First-principles data

When Au4 Cu3 Pt1 [C2/m, #12] is calculated with r2SCAN, the interband contribution to ε2 at 3 eV is 8.0 and the interband contribution to ε2 at 5 eV is 5.0.
When NaCl-type SrO (-1.6% equibiaxial strain in (001)) is calculated with r2SCAN+D3(BJ)-ATM, the lowest q = 0 optical phonon frequency ν_opt (minus sign if imaginary) is 190.4 cm^-1, the mean high-frequency relative permittivity is 3.533, the isotropically averaged refractive index n(λ → ∞) is 1.879 and the optical birefringence (extraordinary minus ordinary) is -0.005. Measurements on unstrained SrO (NaCl type, Fm-3m) find an electronic permittivity of 3.31. Measurements on unstrained SrO (rock-salt, Fm-3m) find a refractive index of 1.87 (at 589 nm).
When SiCaON glass (29.5 at.% Si, 13.2 at.% Ca, 27.5 at.% O and 29.8 at.% N) is calculated with r2SCAN+rVV10 (remark: a learned potential made the glass; this method failed its lab check; its conductivities tend to be low), the κAF at room temperature is 0.932 W/(m·K) and the thermal diffusivity κ/(ρc) at room temperature is 0.465 mm²/s.
When Ac2 Mg1 Mn1 S6 [P2₁/c, #14] is calculated with r2SCAN, the electric field gradient Vzz at Mg is 0.38 ×10²¹ V/m², the ηQ(Mg) is 0.40, the unsigned quadrupole coupling constant (QCC) of Mg is 1.84 MHz, the highest nuclear quadrupole resonance frequency of magnesium is 0.537 MHz, the electric field gradient Vzz at Mn is 1.60 ×10²¹ V/m² and the ηQ(Mn) is 0.18.
When kesterite AgCuZnSnSe₄ is calculated with r2SCAN + SOC (remark: The undoped crystal's own electrons and holes change the coefficient by 10 μV/K or more up to 10¹⁸ per cm³ at 300 K, up to 10¹⁹ at 600 K and up to 10²⁰ at 900 K, and the second set's often at heavier doping and lower temperature too. Those values, of which some even have their sign reversed, hang on the gap, and on giving electrons and holes the same relaxation time. r2SCAN usually makes a gap too narrow. HSE06 gives these bands a gap of 0.75 eV), the intrinsic Seebeck coefficient at room temperature is -157 μV/K, the intrinsic Seebeck coefficient at 600 K is -99 μV/K and the intrinsic Seebeck coefficient at 900 K is -88 μV/K.
We ran r2SCAN + SOC on holes in BeP2 [C2/c] (remark: The undoped crystal's own electrons and holes change the coefficient by 10 μV/K or more up to 10¹⁸ per cm³ at 900 K, and the second set's often at heavier doping and lower temperature too. Those values hang on the gap, and on giving electrons and holes the same relaxation time. r2SCAN usually makes a gap too narrow. HSE06 gives these bands a gap of 1.53 eV) and found that its (PF/τ)_max (300 K) is 9.8 ×10¹⁰ W/(m K² s), its (PF/τ)_max (600 K) is 33 ×10¹⁰ W/(m K² s) and its (PF/τ)_max (900 K) is 58 ×10¹⁰ W/(m K² s).
We ran r2SCAN+rVV10 on Cs1 Eu2 Rb1 Sb2 [P4mm, #99] and found that its energy above the convex hull is 19 meV atom⁻¹, its E_coh per atom is 2.94 eV per atom, its density is 4.81 g cm⁻³ and its DFT+SOC formation energy is -0.940 eV per atom.
When As2 Ba1 Mg1 Sr1 [Cmc2₁, #36] (for T = 600 K) is calculated with r2SCAN+rVV10, the median free path ℓ of the phonons that carry heat is 16 nm, the thermal-conductivity-weighted median phonon group velocity is 2.0 km/s and the median phonon lifetime (heat-carrying modes) is 6.6 ps.
We ran GAM on Cs2SiH6 [Fm-3m] (+2% uniaxial strain along [001], other dimensions held) and found that its calculated bandgap energy is 2.04 eV.
We ran r2SCAN on Au1 Mn1 Sb2 [Pm, #6] and found that its mean Bader effective charge QB of Mn is 0.75 e, its mean Bader effective charge QB of Au is -0.68 e and its mean Bader effective charge QB of Sb is -0.03 e.
We ran PBEsol on VPdN2 [I-42d] (on the lattice of MnPdN2) and found that its calculated bandgap energy is 0.00 eV.
When Lu2 O5 Ti1 [C2/c, #15] is calculated with r2SCAN, the formation energy per atom is -3.63 eV per atom.
We ran HSE06 on Hᵢ in inverse spinel MgGa₂O₄ [P4₁22, #91] and found that its (+/−) transition level above the valence band is 4.39 eV and its (+/−) transition level below the conduction band is 0.37 eV.
We ran r2SCAN with HSE06 band edges on C on O's site in MgS2O7 [P-1] (site 2i at 0.22 0.52 0.86) and found that its (2+/+) double donor level above the valence band is 1.78 eV, its (2+/+) double donor level below the conduction band is 6.09 eV, its (+/0) donor level above the valence band is 2.79 eV, its donor ionization energy (+/0) is 5.07 eV, its acceptor ionization energy (0/−) is 4.42 eV and its (0/−) acceptor level below the conduction band is 3.44 eV.
We ran r2SCAN on Nb1 Ta4 Ti5 [C2/m, #12] and found that its first-neighbor distance r(Ta–Nb) is 2.78 angstrom, its nearest-neighbour spacing d(Ta–Ta) is 2.81 angstrom, its nearest-neighbour spacing d(Ti–Ti) is 2.81 angstrom, its first-neighbor distance r(Ti–Nb) is 2.84 angstrom and its first-neighbor distance r(Ti–Ta) is 2.85 angstrom.
When Cr1 Ge1 O6 W1 [P4₂nm, #102] is calculated with r2SCAN+U, the energy above the convex hull is 0.0 meV atom⁻¹ and the density is 7.33 g cm⁻³.
When Mo4STe7 [P3m1] is calculated with rVV10, the lowest q = 0 optical phonon frequency ν_opt (minus sign if imaginary) is 15.18 cm^-1.
We ran r2SCAN on Y2Pd4GeSi3 [P-4m2] and found that its first-neighbor distance r(Pd–Si) is 2.38 angstrom, its first-neighbor distance r(Pd–Ge) is 2.47 angstrom and its first-neighbor distance r(Y–Pd) is 3.18 angstrom.
We ran SevenNet-0 (machine-learned potential) on Ge1 Ni1 Si1 [P4/mmm, #123] (2:2 superlattice) and found that its bulk elastic modulus is 124 GPa.
We ran r2SCAN+rVV10 on Al₂Ge₂O₇(100) grown on SrCaSi(001) and found that its W_sep is 2.07 J m-2, its shortest nearest-neighbour distance across the interface is 2.21 angstrom and its interfacial dipole is 1.63 eV.
When a (001)-oriented surface of Mg1 O5 Te2 [Pbcn, #60] (top layer Te, then O) is calculated with r2SCAN, the mean in-plane tensile surface stress is 0.4 N/m.
We ran r2SCAN+rVV10 on LaCuOSe(100) grown on LaAsTe(001) and found that its W_sep is 1.02 J m-2, its shortest nearest-neighbour distance across the interface is 2.27 angstrom and its interfacial dipole is -0.66 eV.
We ran r2SCAN on Ir8 Ni3 [C2/m, #12] (pressure: 5 GPa) and found that its volume per atom is 13.2 A^3/atom.
We ran r2SCAN on Y3MnAlS7 [P63] and found that its energy above the convex hull is 12 meV atom⁻¹, its E_coh per atom is 5.27 eV per atom and its density is 3.81 g cm⁻³.
When As3 Ni2 Sr3 [Cmcm, #63] is calculated with r2SCAN, the 450 nm reflectance is 29 %, the 550 nm reflectance is 44 %, the 633 nm reflectance is 46 % and the 650 nm reflectance is 47 %.
We ran r2SCAN+rVV10 on La4 S2 Se1 Si1 [P2/m, #10] and found that its second-order elastic constant C46 is 23.8 GPa.
When Au1 Ti2 Zn2 [P4/mbm, #127] is calculated with r2SCAN (remark: metallic, and in good metals electrons carry most of the heat), the bulk modulus divided by modulus of rigidity is 1.80, the P-wave velocity VP is 4.95 km/s, the transverse acoustic velocity is 2.79 km/s, the Debye-averaged speed of sound is 3.11 km/s, the Debye temperature (ΘD) is 369 K and the theoretical minimum κL is 0.93 W/(m·K).
We ran N12 on Cu1 Ga3 In2 O6 [C2/m, #12] ((001)-plane biaxial strain: +3%, cell clamped out of plane) and found that its density of states within about 0.4 eV of the Fermi energy is 0.212 states/eV per atom.
We ran r2SCAN on Ca5 N8 Pa3 [R3̄m, #166] and found that its formation energy per atom is -1.64 eV per atom.
When the LaLuO₃/KNbO₃ interface grown on SrZr₀.₇₅Hf₀.₂₅O₃(001) is calculated with a dielectric-dependent hybrid + SOC, the calculated band gap Eg of LaLuO₃ is 6.594 eV and the calculated band gap Eg of KNbO₃ is 2.689 eV.
We ran r2SCAN+U on a random alloy of Mg₀.₈₇₅Ni₀.₁₂₅MoO₄ [P2/c, #13] and found that its mean nearest-neighbour Ni–O distance is 2.07 angstrom and its mean nearest-neighbour Mg–O distance is 2.09 angstrom.
We ran r2SCAN on Mg2ZnSe2S [Cmc21] and found that its unsigned quadrupole coupling constant (QCC) of S is 6.18 MHz and its highest nuclear quadrupole resonance frequency of sulfur is 3.47 MHz.